Computed values

Pbam Ru5Si3(110) on Fm-3m PbTe(110) by r2SCAN+rVV10 (remark: this method failed a lab check: work of separation) → work of interfacial separation 2.01 J/m^2
zinc diarsenide (100) [P21/c]/arsenic telluride (001) [C2/m] stack by r2SCAN+rVV10 with HSE06 band edges → ΔE_v (ZnAs2 relative to As2Te3) 0.0821 eV, ΔE_c (ZnAs2 relative to As2Te3) 0.297 eV
Cu2BiSbS2Cl4 (space group Amm2) by PET-MAD-S 1.6 (machine-learned potential) (remark: without LO-TO splitting) → highest optical phonon frequency at Γ 306 1/cm
bowieite (rhodium(III) sulfide) by HSE06 + spin-orbit coupling → number density of carriers of each sign without doping at 600 K 2.8e+15 per cm³, number density of carriers of each sign without doping at 900 K 2.4e+17 per cm³